Computed values

crystal & symmetry & case & method & result \\
\hline
trigonal Sr2Au3Ga6 & P31m & neutral Au vacancy, 33-atom supercell & r2SCAN+SOC & density of states within about 0.4 eV of the Fermi energy 0.389 states/eV per atom \\
La2Ni4GeP3 & P-4m2 & - & DFT (r2SCAN) & mean La Bader volume 19.3 Å³; mean Ni Bader volume 12.5 Å³; mean Ge Bader volume 15.6 Å³; mean P Bader volume 17.6 Å³ \\
K2PdAs2 & Cmcm & - & r2SCAN+rVV10 & bulk modulus B_0 26 GPa \\
tetragonal Nb2Au & P4/nmm & (100)-oriented surface, 8.4 Å thin film & DFT-PBEsol & calculated bandgap 0.00 eV \\
orthorhombic ordered Hg0.5Zn0.5S & Pmn21 & H interstitial, growth conditions giving the lowest defect formation energy & r2SCAN with HSE06 band edges & formation energy at the VBM for charge state +1 0.23 eV; formation energy at the VBM for charge state 0 1.71 eV; formation energy at the VBM for charge state -1 3.75 eV \\
cubic YScAgAl & F-43m & - & DFT (r2SCAN) & elastic constant C11 107 GPa; elastic constant C12 60.8 GPa; elastic constant C44 47.5 GPa \\
rhombohedral Rb2Eu(CO3)2 & R-3m & - & DFT (r2SCAN) & magnetic moment per atom 0.64 Bohr magnetons per atom \\
Pr5CuBi3 & P63/mcm & - & r2SCAN+rVV10 & ρ_calc 8.71 g/cm3 \\